r²SCAN predicts that a neutral rhodium antisite on the yttrium site (Rh_Y) in YRhZn [#157] (27 atoms/cell) has an average DOS within approximately ±0.4 eV of the Fermi level of 0.461 states/eV per atom.
r²SCAN predicts that Ba4PaRu3O12 [#8] (remark: has imaginary modes) has a phonon ω_min (imaginary modes negative) of -413 cm^-1.
r²SCAN gives Zr6FeZn2 [#189] a Bader partial charge averaged over Zr sites of 0.79 e, a Bader partial charge averaged over Fe sites of -1.94 e and a Bader partial charge averaged over Zn sites of -1.40 e.
r2SCAN with HSE06 band edges gives a fluorine vacancy defect (Vac_F) in Na3Sn2ClF6 [#167] (at the chemical potential limit most favorable to the defect) a defect formation energy with E_F halfway between the VBM and CBM of 0.75 eV.